DFT results

Compound & Space group & Functional & Electrons per atom (filled shells, C 2p) & Band centre from the valence band top (filled shells, C 2p) [eV] & Electrons per atom (filled shells, Cl 3p) & Band centre from the valence band top (filled shells, Cl 3p) [eV] \\
\hline
C$_{10}$H$_{15}$Cl$_2$N$_3$Zn & P$\bar{1}$ & r²SCAN+rVV10 & 2.9 & -5.11 & 5.7 & -1.21 \\